Hf1 Sc1 Ti6 (Amm2) by DFT (r2SCAN) -> cell volume 299.1 Å³, number of formula units Z 2
ZrTiV4N2 (Imma) by SG4 -> unit cell volume (32 atoms) 389.2 Å³
Al1 In7 N8 (Amm2) by PET-MAD-S 1.6 (machine-learned potential) -> unit cell volume 475.2 Å³, number of atoms in the cell 32
Ag1 Al3 Cu2 O6 (C2/m) by DFT (PBEsol) -> unit cell volume (24 atoms) 246.2 Å³
C1 Ti2 V1 (P63/mmc) by DFT (r2SCAN) -> unit cell volume (8 atoms) 106.2 Å³
La2CdS4 (Fd-3m) by DFT (PBEsol) -> volume of the conventional unit cell (Z = 8) 1566 Å³, volume per atom 27.96 Å³
Be3Sn2P4Se (Cmc21) by DFT (r2SCAN) -> unit cell volume 778.8 Å³, number of formula units Z 4
Cl2 O4 S1 (C2) by vdW-DF3-opt2 -> unit cell volume (Z = 2) 262.1 Å³
F6 Tl1 V1 (R-3) by DFT (r2SCAN) -> unit cell volume (hexagonal axes) 381.4 Å³, number of formula units Z 3
MgSiO3 (C2/m) by MACE-MPA-0 (machine-learned potential) -> unit-cell volume 208.4 Å³, number of atoms in the cell 20, volume per atom 10.42 Å³
Ag2 Li1 (P-3m1) by DFT (PBEsol) -> volume of the conventional unit cell 47.90 Å³, number of atoms in the cell 3, volume per atom 15.97 Å³
Ti3NiB4 (Pmmm) by DFT (r2SCAN) -> volume of the conventional unit cell 77.84 Å³, number of atoms in the cell 8, volume per atom 9.730 Å³